First-principles data

PET-OMAD-S (machine-learned potential) gives hexagonal MoB₂ (P6₃/mmc, hexagonal) a cell volume (Z = 2) of 55.87 Å³. r²SCAN gives YAg6Sn6 (Immm) a unit cell volume (26 atoms) of 573.6 Å³. r²SCAN predicts that rhombohedral Lu₂CS (R3̄m, rhombohedral) has a unit cell volume (hexagonal axes, 12 atoms) of 209.3 Å³ and a volume per atom of 17.44 Å³. LDA predicts that rhombohedral ordered Cs₀.₅Rb₀.₅ICl₆ (R3̄m, rhombohedral) has a unit cell volume (hexagonal axes, 48 atoms) of 1310 Å³. PBEsol gives Hg7S6Se (R3m) a unit cell volume (hexagonal axes, 42 atoms) of 1085 Å³. PBE predicts that trigonal Co₂NCl (P3m1, trigonal) (remark: doubtful) has a unit-cell volume (Z = 1) of 52.24 Å³ and a volume per atom of 13.06 Å³. PBEsol gives trigonal Al₆Eu₂CaGe₆ (P3̄1m, trigonal) a unit-cell volume of 319.4 Å³ and a number of atoms in the cell of 15. PBEsol gives NbNiB (P-62m) a unit cell volume of 97.54 Å³, a number of formula units Z of 3 and a volume per atom of 10.84 Å³. PBEsol predicts that trigonal ScYSb₂ (P3̄m1, trigonal) has a unit-cell volume (4 atoms) of 108.8 Å³. PET-MAD-S 1.6 (machine-learned potential) predicts that trigonal Pb₂RaP₂ (P3̄m1, trigonal) has a unit cell volume (Z = 1) of 162.7 Å³ and a volume per atom of 32.53 Å³. N12 gives tetragonal Cr₂SrC₂ (I4/mmm, tetragonal) a unit cell volume of 135.4 Å³, a number of atoms in the cell of 10 and a volume per atom of 13.54 Å³. r²SCAN predicts that orthorhombic SnGe₅ (Imm2, orthorhombic) has a unit cell volume (12 atoms) of 296.8 Å³ and a volume per atom of 24.73 Å³. PBE gives hexagonal CoMn₉Re₄ (P6₃/mmc, hexagonal) a unit cell volume of 402.9 Å³ and a number of formula units Z of 2. MACE-MPA-0 (machine-learned potential) predicts that orthorhombic IrBa (Cmcm, orthorhombic) has a cell volume V (8 atoms) of 251.7 Å³ and a volume per atom of 31.46 Å³. HSE06 gives ScInAl2N4 (P-4m2) a cell volume V (8 atoms) of 100.3 Å³. MACE-MPA-0+D3(BJ) (machine-learned potential) predicts that monoclinic SnCdCu₂O₄ (C2/m, monoclinic) has a volume of the unit cell (Z = 2) of 229.2 Å³. SevenNet-l3i5 (machine-learned potential) predicts that tetragonal Ag₂CuZr (I4/mmm, tetragonal) has a unit cell volume of 141.4 Å³ and a number of atoms in the cell of 8. PBEsol gives orthorhombic AuLa (Pnma, orthorhombic) a unit cell volume of 211.9 Å³ and a number of formula units Z of 4. r²SCAN gives tetragonal AlLaGe (I4₁md, tetragonal) a volume of the unit cell (12 atoms) of 282.8 Å³. PBE predicts that B1 MgS has a volume of the conventional unit cell (Z = 4) of 142.5 Å³. r²SCAN predicts that orthorhombic Zn₈Pt₂Pd (Immm, orthorhombic) has a conventional cell volume of 320.3 Å³, a number of formula units Z of 2 and a volume per atom of 14.56 Å³. PBEsol predicts that tetragonal Ni₂IrSi₆ (I4/mmm, tetragonal) has a conventional cell volume (Z = 2) of 247.2 Å³ and a volume per atom of 13.73 Å³. EAM (force field) gives tetragonal Ag₈Ti (I4/mmm, tetragonal) a volume of the unit cell (18 atoms) of 309.9 Å³. r²SCANh gives baddeleyite-type TaON a conventional cell volume of 127.2 Å³ and a number of formula units Z of 4.